formula  symmetry  case  method  remark  result  measured
CsCl-type PdAl  -  point defect Pt_Al, site fraction 1/16  r²SCAN  doubtful  substitution energy 0.58 eV  -
seifertite (SiO2)  -  -  QSGW  -  calculated band gap 9.88 eV  SiO2 (phase not stated): band gap 9.0 eV (indirect)
IrInGe  P4/nmm  -  r²SCAN  metallic, and in good metals electrons carry most of the heat  bulk over shear modulus 5.55; longitudinal sound speed 3.93 km/s; transverse sound speed 1.50 km/s; mean sound speed 1.70 km/s; Debye temperature 189 K; minimum lattice thermal conductivity 0.54 W/(m K)  -
Y(SH)3  P63/m  -  r²SCAN  -  volume 15.9 Å³/atom  -